tetragonal FeZnMg₆O₈ (space group No. 123)
functional: r²SCAN+U
largest magnetic moment from the spin density integrated over an atomic sphere: 3.43 μB

rhombohedral barium orthovanadate (011̄2) with a tetragonal HgCdTe₂ (100) [zincblende (110)] overlayer
functional: r²SCAN+rVV10
work of interfacial separation: 0.435 J/m²
shortest nearest-neighbour distance across the interface: 2.21 Å
dipole-induced potential shift at the interface: 0.857 eV